DFT results

Hg2SiTe4 (I-4) was studied in r2SCAN+rVV10, where its unit-cell volume (Z = 2) equals 448.6 Å³.
antifluorite Li2Te (Fm-3m) was studied in DFT-PBE, where its unit cell volume equals 276.7 Å³ and its number of atoms in the cell equals 12.
Within PBE+U, Ni3Sb2O7 (#36) is found to have a unit cell volume (48 atoms) of 565.4 Å³.
Within DFT-PBEsol, GaAlPBi (#25) is found to have a volume of the unit cell of 101.9 Å³ and a number of atoms in the cell of 4.